Computed values

With PET-OMAD-S (machine-learned potential), we obtain for chalcopyrite ZnSnP2 in I-42d a cell volume (Z = 4) of 356.5 Å³ and a volume per atom of 22.28 Å³.
Calculations on Ti3Pb2O8 in C2/m, no. 12 with HSE06+D3 yield a cell volume of 347.6 Å³ and a number of atoms in the cell of 26.
Calculations on Y2ZrO5 in Cmcm with DFT (PBEsol) yield a cell volume of 442.4 Å³ and a number of atoms in the cell of 32.
With r2SCAN meta-GGA, we obtain for Ca3N2 in I4/m, no. 87 a cell volume of 752.8 Å³, a number of atoms in the cell of 40 and a volume per atom of 18.82 Å³.
With r2SCAN meta-GGA, we obtain for RaGeTeO6 in P-6c2, no. 188 a cell volume V (Z = 2) of 273.8 Å³.
With HISS, we obtain for AlB5P5As in Pm, no. 6 a unit cell volume (12 atoms) of 157.4 Å³.
Calculations on Na2Te in P6_3/mmc, no. 194 with DFT (PBEsol) yield a volume of the conventional unit cell (Z = 2) of 163.1 Å³.
Calculations on Sn2ZrHfSe8 in C2, no. 5 with PET-MAD-S 1.6+D3(BJ) (machine-learned potential) yield a conventional cell volume of 749.4 Å³ and a number of atoms in the cell of 24.
With DFT (PBEsol), we obtain for Cu4Ac4O4Se3S in I4mm, no. 107 a cell volume V of 588.9 Å³ and a number of formula units Z of 2.
With r2SCAN meta-GGA, we obtain for BeBa2N2 in I4/mmm, no. 139 a volume of the unit cell (10 atoms) of 204.5 Å³.
With revTPSS, we obtain for Si2CGe in Pmn2_1, no. 31 a conventional cell volume (Z = 2) of 117.4 Å³.
With r2SCAN meta-GGA, we obtain for TaMg2LuN4 in C2/c, no. 15 a cell volume (32 atoms) of 360.3 Å³.